Nb2PtN [Cmcm] by r²SCAN -> distance between the nearest niobium and nitrogen atoms 2.18 Å, distance between the nearest niobium and platinum atoms 2.70 Å
Hf2SnO6 (hafnium tin oxide) [P2_1/c] by r²SCAN+rVV10 -> calculated density 9.10 g/cm³, energy above the convex hull of competing phases 36 meV atom⁻¹, energy of cohesion 6.96 eV atom⁻¹
Y4PTeSe2 [P2/m] by r²SCAN+rVV10 -> free-carrier plasma frequency 3.66 eV, RMS Fermi velocity 6.04 ×10⁵ m/s, ρλ 23.6 ×10⁻¹⁶ Ω m², smallest intraband plasma frequency 2.92 eV, largest intraband plasma frequency 4.07 eV, best-axis ρλ 19.5 ×10⁻¹⁶ Ω m²
Li2CaSiO4 [I-42m] by HSE -> theoretical energy gap 7.23 eV
BaNiSi2 (barium nickel silicide) [R-3m] by r²SCAN -> imaginary dielectric function ε2 (interband only) at 3 eV 9.6, imaginary dielectric function ε2 (interband only) at 5 eV 9.1
Y-Rh-Cu compound Y2Rh2Cu [Immm] by r²SCAN -> dip position in the reflection spectrum 570 nm, reflectance at the dip 47 %
Ti-Pb compound Ti8Pb [I4/mmm] by PET-MAD-S 1.6 (machine-learned potential) -> min. optical phonon freq. at Γ (imag. as negative) 103.7 cm^-1
CaMn3Cl8 (calcium manganese chloride) [R-3m] by r²SCAN+U+rVV10 -> effective mass of holes in the a–b plane 2.9 mₑ
CeCm5N6 [C2/m] by r²SCAN -> formation enthalpy -1.60 eV atom⁻¹
SrSnTeO6 [P312], substitutional lithium impurity at the strontium site by r²SCAN with HSE06 band edges (remark: further charges may be stable) -> acceptor ionization energy (0/-1) 1.43 eV, (0/-1) CTL below the CBM 3.17 eV
CmP3O9 [C222_1] by r²SCAN -> distance between the nearest phosphorus and oxygen atoms 1.48 Å, Cm–O nearest-neighbor distance 2.37 Å
paracostibite CoSbS, 600 K by r²SCAN -> lattice contribution to the thermal conductivity parallel to a 7.3 W/(m·K), lattice thermal conductivity along [010] 8.1 W/(m·K), LTC along the c-axis 6.0 W/(m·K)